First-principles data

When tetragonal In2GaAsBi2 in I-4m2 is calculated with HSE06, the unit cell volume (Z = 2) is 393.6 Å³. We ran HSE06 on orthorhombic SrMgAgSn2 in F222 and found that its unit-cell volume is 534.2 Å³ and its number of formula units Z is 4. When Ga5PAs4 in Imm2 is calculated with r²SCAN, the volume of the conventional unit cell (20 atoms) is 444.4 Å³. When SmScO3 in Pnma is calculated with r²SCAN, the volume of the unit cell is 253.6 Å³ and the number of atoms in the cell is 20. When monoclinic Ag5AuO4 in C2/m is calculated with SevenNet-l3i5 (machine-learned potential) (remark: doubtful: it relaxed to a cell whose proportions differ from the given one's by over 8%), the unit cell volume is 362.2 Å³ and the number of atoms in the cell is 20. When Heusler Fe2VAl is calculated with r²SCAN, the cell volume V (Z = 4) is 181.0 Å³ and the volume per atom is 11.31 Å³. We ran r²SCAN on monoclinic LuIrO4 in P2_1/c and found that its cell volume V is 146.2 Å³ and its number of atoms in the cell is 12. We ran GGA-PBE on B2 TiRh in Pm-3m and found that its unit cell volume is 30.24 Å³ and its number of formula units Z is 1. We ran r²SCAN+rVV10 on monoclinic FeNb2Se6 in C2/m and found that its unit cell volume is 395.5 Å³ and its number of formula units Z is 2. When monoclinic Pt6CoIrSi8 in Cm is calculated with r²SCAN, the unit cell volume is 464.2 Å³ and the number of formula units Z is 2. When AgSbSe in Pnma is calculated with r²SCANh, the conventional cell volume (12 atoms) is 353.3 Å³ and the volume per atom is 29.44 Å³. We ran r²SCAN on wolframite-type gallium orthotantalate and found that its cell volume V (Z = 2) is 127.2 Å³. We ran GGA-PBEsol on triclinic Sc4S4Se in P-1 and found that its cell volume V (9 atoms) is 175.2 Å³. We ran GGA-PBEsol on monoclinic MgAl4SnN6 in Cm and found that its cell volume (24 atoms) is 275.7 Å³. We ran GGA-PBEsol on cubic Cs2GdAgCl6 in Fm-3m and found that its unit cell volume (40 atoms) is 1196 Å³. We ran PET-OMat-S (machine-learned potential) on hexagonal DyCu3B2 in P6/mmm and found that its unit cell volume (6 atoms) is 71.73 Å³. We ran PBE+D3 on CuPt-ordered In0.5Ga0.5As in R3m and found that its cell volume (hexagonal axes, 12 atoms) is 312.9 Å³. We ran r²SCAN on rhombohedral CaGa2AlON3 in R3m and found that its cell volume (hexagonal axes) is 283.2 Å³ and its number of formula units Z is 3. We ran GGA-PBEsol on orthorhombic Cd2TiSe2S2 in Fmm2 and found that its unit-cell volume (Z = 4) is 735.7 Å³. We ran GFN1-xTB (tight binding) on GaAl4As4Sb in Cm and found that its unit cell volume is 453.4 Å³ and its number of formula units Z is 2. When MnNiSn in F-43m is calculated with r²SCAN, the cell volume is 205.1 Å³ and the number of formula units Z is 4. We ran LDA on monoclinic Au3PSSe3 in Cm and found that its unit-cell volume (Z = 2) is 350.5 Å³. We ran GGA-PBE on TiTaC2 in R-3m and found that its volume of the conventional unit cell (hexagonal axes, Z = 3) is 128.1 Å³ and its volume per atom is 10.67 Å³. When monoclinic RaS2 in C2/c is calculated with HSE06, the cell volume is 384.3 Å³ and the number of formula units Z is 4.